Calculated properties

Within DFT (PBEsol), Ba4O3 (space group P-43m, cubic) is found to have a unit cell volume of 214.2 Å³, a number of formula units Z of 1 and a volume per atom of 30.61 Å³. Within SevenNet-0 (machine-learned potential), Zr5NiPt2 (space group P-4m2, tetragonal) is found to have a unit cell volume (Z = 1) of 150.2 Å³. SrGdMnGaO6 (space group P2_1, monoclinic) was studied in r²SCAN+U, where its unit cell volume (20 atoms) equals 222.6 Å³. Within rSCAN, InAl3P4 (space group R3m, rhombohedral) is found to have a unit cell volume (hexagonal axes) of 519.8 Å³ and a number of formula units Z of 3. NiPt7Sn8 (space group P-3m1) was studied in DFT (r2SCAN), where its unit cell volume (16 atoms) equals 318.7 Å³. Ca3Mg3In2Ga (space group P-62m, hexagonal) was studied in DFT (r2SCAN), where its unit cell volume equals 236.8 Å³ and its number of atoms in the cell equals 9. CsH2I (space group Pmmn, orthorhombic) was studied in MS2, where its unit cell volume (Z = 2) equals 254.0 Å³ and its volume per atom equals 31.75 Å³. WHf3Se2Te6 (space group P3m1, trigonal) was studied in rev-vdW-DF2, where its unit cell volume equals 330.9 Å³ and its number of atoms in the cell equals 12. Bi2Sb3P3 (space group R3m, rhombohedral) was studied in r²SCAN+rVV10, where its unit cell volume (hexagonal axes) equals 630.2 Å³ and its number of atoms in the cell equals 24. Within DFT (PBE), KO3Cl phase II (remark: doubtful: it relaxed to a cell whose proportions differ from the given one's by over 8%) is found to have a unit cell volume (hexagonal axes, 15 atoms) of 275.0 Å³. Ge2Ga2Se5 (space group P-3m1, trigonal) was studied in DFT-LDA, where its unit cell volume equals 188.1 Å³ and its number of formula units Z equals 1. Mg2HfPb (space group P4/mmm, tetragonal) was studied in HISS, where its unit cell volume equals 86.38 Å³, its number of formula units Z equals 1 and its volume per atom equals 21.59 Å³. Ca3MgCu2 (space group P4/mmm, tetragonal) was studied in hybrid DFT (HSE06), where its unit cell volume (6 atoms) equals 157.9 Å³. Within DFT (PBEsol), lanthanum oxybromide (LaOBr) (space group P4/nmm, tetragonal) is found to have a unit cell volume (6 atoms) of 124.3 Å³. Within DFT (PBE), Cs4EuSi2Se6 (space group C2, monoclinic) is found to have a unit cell volume (26 atoms) of 946.4 Å³. Within DFT (PBEsol), Ga4AlP2As3 (space group R3m, rhombohedral) is found to have a unit cell volume (hexagonal axes) of 649.9 Å³, a number of formula units Z of 3 and a volume per atom of 21.66 Å³. Ca2TiReO6 (space group P2_1/c, monoclinic) was studied in DFT (r2SCAN), where its unit cell volume (Z = 2) equals 229.0 Å³. Within DFT (PBEsol), Ir7Cu (space group Fm-3m, cubic) is found to have a unit cell volume of 442.2 Å³, a number of atoms in the cell of 32 and a volume per atom of 13.82 Å³. Within DFT (PBEsol), Mg2PbSiPAs3 (space group P1, triclinic) is found to have a unit cell volume (8 atoms) of 202.8 Å³. PbCdSSe (space group Pmm2) was studied in DFT (PBEsol), where its unit cell volume (Z = 1) equals 125.1 Å³. MgZnGe2As4 (space group I-4) was studied in DFT (r2SCAN), where its unit cell volume equals 377.8 Å³ and its number of formula units Z equals 2. CeYb4O5 (space group I4/m) was studied in DFT (r2SCAN), where its unit cell volume equals 281.4 Å³ and its number of formula units Z equals 2. Fe3As (space group Pm-3m) was studied in revTPSS, where its unit cell volume equals 48.58 Å³ and its number of formula units Z equals 1. Within DFT (r2SCAN), zinc selenide (ZnSe) is found to have a unit cell volume of 182.1 Å³ and a number of atoms in the cell of 8. Al3InP2AsSb (space group Pmm2, orthorhombic) was studied in GFN1-xTB (tight binding), where its unit cell volume equals 185.8 Å³ and its number of formula units Z equals 1. Hg(IO3)2 (space group P21) was studied in r²SCAN+D4, where its unit cell volume (Z = 2) equals 281.7 Å³ and its volume per atom equals 15.65 Å³. Within PET-OMat-S (machine-learned potential), lithium thiophosphate (Li3PS4) (space group I-42m, tetragonal) is found to have a unit cell volume of 317.0 Å³ and a number of formula units Z of 2. Cd8S6TeSe (space group Pm, monoclinic) was studied in DFT (PBEsol), where its unit cell volume equals 420.5 Å³, its number of atoms in the cell equals 16 and its volume per atom equals 26.28 Å³. Pd3Nb2S8 (space group P-3m1, trigonal) was studied in rVV10, where its unit cell volume (13 atoms) equals 321.5 Å³. ZnSc5Nb6O24 (space group P-1) was studied in DFT (r2SCAN), where its unit cell volume (72 atoms) equals 839.5 Å³. Within DFT (PBE), SnGe (space group P6_3/mmc, hexagonal) is found to have a unit cell volume of 100.5 Å³ and a number of formula units Z of 2. Ti6AlBi (space group Amm2, orthorhombic) was studied in DFT (r2SCAN), where its unit cell volume (Z = 2) equals 284.5 Å³.